Computed values

1. Sc16NiGa6Al9 (Fm-3m): r²SCAN total spin moment 0.00 μB/formula unit
2. CeTeF (P6_3/mmc): r²SCAN (remark: another spin order may be lower) total spin moment 1.00 μB/formula unit
3. Zr2In5Te2 (I4/mmm): r²SCAN+rVV10 total spin moment 0.00 μB/formula unit
4. Ba5In4Te4S7 (Imm2): HSE06+D3 total spin moment 0.00 μB/formula unit
5. GdPdAl (Pnma): HSE (remark: other calculations of this phase find no net moment) total spin moment 7.26 μB/formula unit
6. LaPtGa3 (I4mm): r²SCAN total spin moment 0.00 μB/formula unit
7. Rb3PbO (R-3m): r²SCAN+rVV10 total spin moment 0.00 μB/formula unit
8. MnZnPI (P3m1): GGA-PBEsol (remark: not the ground state) total spin moment 4.86 μB/formula unit
9. KHf4(CN2)2F13 (P-42_1m): r²SCAN total spin moment 0.00 μB/formula unit
10. Fe5Sb4 (I4/m): r²SCAN total spin moment 11.18 μB/formula unit
11. K2PaF6 (P4_2/mnm): r²SCAN total spin moment 1.00 μB/formula unit
12. LiAl(CN2)2 (C2/m): r²SCAN+rVV10 total spin moment 0.00 μB/formula unit